First-principles data

formula & space group & functional & result \\
\hline
Na$_2$AgAuSe$_2$ (sodium silver gold selenide) & P$\bar{6}$m2, no. 187 & WC & cell volume (Z = 1) 135.1 Å³ \\
intermetallic Pd$_4$Au$_5$ & C2/m, no. 12 & SCAN & cell volume (Z = 2) 287.9 Å³ \\
Hf2TiS2Se4 & P3m1 & rVV10 & cell volume 213.4 Å³; number of atoms in the cell 9 \\
ThGa$_2$C (thorium gallium carbide) & R$\bar{3}$m, no. 166 & r²SCAN+SOC & cell volume (hexagonal axes) 692.6 Å³; number of formula units Z 9 \\
B$_5$C$_2$ & Aea2, no. 41 & DFT-r2SCAN & cell volume 394.8 Å³; number of formula units Z 8 \\
intermetallic MgTiAu$_4$ & Cmmm, no. 65 & DFT-r2SCAN & cell volume (Z = 2) 204.2 Å³ \\
MgCu2In & P4/mmm & DFT-r2SCAN & cell volume 63.05 Å³; number of atoms in the cell 4; volume per atom 15.76 Å³ \\
Na$_2$RuTaO$_6$ (sodium ruthenium tantalum oxide) & P2$_1$/c, no. 14 & DFT-r2SCAN & cell volume 225.0 Å³; number of atoms in the cell 20 \\
Ba$_3$Pd$_2$As$_3$ (barium palladium arsenide) & Cmcm, no. 63 & r²SCAN+rVV10 & cell volume 865.6 Å³; number of atoms in the cell 32 \\
O3-LiNiO$_2$ & - & PET-OMat-S (machine-learned potential) & cell volume (hexagonal axes, 12 atoms) 104.1 Å³; volume per atom 8.675 Å³ \\
Al$_6$Si$_5$ (aluminum silicide) & R$\bar{3}$c, no. 167 & r²SCAN+D3(BJ)-ATM & cell volume (hexagonal axes, Z = 6) 1256 Å³ \\
zincblende Si$_{0.5}$Sn$_{0.5}$ & - & AM05 & cell volume (8 atoms) 216.6 Å³; volume per atom 27.08 Å³ \\
rocksalt VN & - & vdW-DF2 & cell volume 75.52 Å³; number of atoms in the cell 8 \\
Tl2Cu2SnS4 & Ibam & DFT-r2SCAN & cell volume 828.4 Å³; number of atoms in the cell 36; volume per atom 23.01 Å³ \\
CsKAs$_2$P & Fmmm, no. 69 & r²SCAN+rVV10 & cell volume (Z = 8) 1349 Å³ \\
LiAlSiTe$_4$ & I$\bar{4}$, no. 82 & DFT-r2SCAN & cell volume (Z = 2) 438.9 Å³ \\
MgCoPdO$_3$ (magnesium cobalt palladium oxide) & Cm, no. 8 & r²SCAN+U & cell volume (12 atoms) 123.5 Å³ \\
Zr2CoP & P21/m & DFT-PBE & cell volume 133.5 Å³; number of formula units Z 2 \\
Ga3Sb2P & Cm & DFT-r2SCAN & cell volume 308.0 Å³; number of formula units Z 2 \\
CrRh5 & Cmmm & DFT-r2SCAN & cell volume (Z = 2) 163.3 Å³; volume per atom 13.61 Å³ \\
intermetallic LaAg$_4$Au & F$\bar{4}$3m, no. 216 & DFT-r2SCAN & cell volume (24 atoms) 485.0 Å³; volume per atom 20.21 Å³ \\
CoAgAl2 & P4/mmm & DFT-PBEsol & cell volume (4 atoms) 54.70 Å³ \\
Sc2YN3 & P-3m1 & PET-OMAD-S (machine-learned potential) & cell volume (6 atoms) 73.00 Å³ \\
Ti5Bi3 & P63/mcm & DFT-PBEsol & cell volume 317.8 Å³; number of atoms in the cell 16 \\
K$_2$CoZnF$_6$ (potassium cobalt zinc fluoride) & P4/mmm, no. 123 & PBE+U & cell volume 140.1 Å³; number of atoms in the cell 10; volume per atom 14.01 Å³ \\
intermetallic Cr$_3$Pt & Pm$\bar{3}$n, no. 223 & DFT-r2SCAN & cell volume 111.6 Å³; number of atoms in the cell 8 \\
Ta2WNb2 & I4mm & DFT-PBEsol & cell volume 171.3 Å³; number of formula units Z 2 \\
NaPt2S3 & R-3m & DFT (LDA) & cell volume (hexagonal axes, 36 atoms) 702.9 Å³ \\
Bi$_3$Se$_4$ (bismuth selenide) & R$\bar{3}$m, no. 166 & DFT (LDA) & cell volume (hexagonal axes, Z = 3) 578.8 Å³ \\
InAlAsSb & R3m, no. 160 & MACE-MPA-0 (machine-learned potential) & cell volume (hexagonal axes) 354.9 Å³; number of formula units Z 3 \\
Zn$_6$Te$_5$S & P31m, no. 157 & DFT-HSE06 & cell volume (Z = 1) 327.5 Å³; volume per atom 27.29 Å³ \\
Ba$_2$CuNi$_3$P$_8$ (barium copper nickel phosphide) & P$\bar{4}$m2, no. 115 & DFT-r2SCAN & cell volume 249.1 Å³; number of atoms in the cell 14 \\